Ac2Ge2Te (R-3m) | r2SCAN+D4 | unit cell volume (hexagonal axes, Z = 3): 456.4 Å³
D022 VNi₃ | DFT-PBEsol (remark: doubtful: it relaxed to a cell whose proportions differ from the given one's by over 8%) | unit cell volume (8 atoms): 86.09 Å³ | volume per atom: 10.76 Å³
orthorhombic CaMnTiN₃ (Pnma) | r2SCAN+rVV10 | unit cell volume: 518.9 Å³ | number of formula units Z: 8
RhZn3As3 (Pca21) | r2SCAN+rVV10 | unit cell volume (Z = 4): 497.0 Å³
Mg3Y3Cu2Ga (P-62m) | DFT (r2SCAN) | unit cell volume (Z = 1): 196.9 Å³ | volume per atom: 21.87 Å³
orthorhombic TiTaMo₂ (Imm2) | DFT-PBEsol | unit cell volume (8 atoms): 127.4 Å³
L12 Ni3Pt (Pm-3m) | DFT (LDA) | unit cell volume: 45.23 Å³ | number of atoms in the cell: 4
orthorhombic Ti₅Pd₆Sn (Immm) | DFT (r2SCAN) | unit cell volume: 380.4 Å³ | number of atoms in the cell: 24
monoclinic ordered CsRhSe₀.₅S₁.₅ (Cm) | DFT-PBEsol | unit cell volume: 356.5 Å³ | number of atoms in the cell: 16
triclinic Ga₇Ti₈IrO₂₈ (P1) | hybrid DFT (HSE06) | unit cell volume: 549.1 Å³ | number of atoms in the cell: 44 | volume per atom: 12.48 Å³
Mo2Ru2CP3 (P3m1) | DFT-PBE | unit cell volume: 106.1 Å³ | number of atoms in the cell: 8
HfMoB2 (Amm2) | optB88-vdW | unit cell volume (8 atoms): 91.96 Å³ | volume per atom: 11.49 Å³
tetragonal Rh₂TaSn (I4/mmm) | DFT-PBEsol | unit cell volume: 126.6 Å³ | number of atoms in the cell: 8
TmPtSi (Pnma) | DFT (r2SCAN) | unit cell volume: 215.4 Å³ | number of formula units Z: 4
Mn3AgZn4 (Cmmm) | DFT-PBEsol | unit cell volume (Z = 2): 215.1 Å³
cubic CsUO₃ (Pm3̄m) | DFT (r2SCAN) | unit cell volume (5 atoms): 84.40 Å³
cubic RhNiCuSn (F4̄3m) | AM05 | unit cell volume (Z = 4): 218.8 Å³
tetragonal LaMnGe (P4/nmm) | DFT (LDA) | unit cell volume (6 atoms): 118.2 Å³
tetragonal BaSrTiHfO₆ (I4̄) | DFT-PBEsol | unit cell volume: 260.5 Å³ | number of formula units Z: 2
face-centered cubic Ta | DFT (LDA) | unit cell volume (4 atoms): 70.95 Å³
Nb4C2PS (P-6m2) | DFT (r2SCAN) | unit cell volume (8 atoms): 109.9 Å³ | volume per atom: 13.74 Å³
orthorhombic WMoIrAg (Pmm2) | DFT-PBEsol | unit cell volume: 121.9 Å³ | number of formula units Z: 2
orthorhombic Cu₂Au (Immm) | DFT-PBEsol | unit cell volume: 79.82 Å³ | number of atoms in the cell: 6
cubic Li₃N (Pm3̄m) | HISS | unit cell volume: 56.53 Å³ | number of atoms in the cell: 4 | volume per atom: 14.13 Å³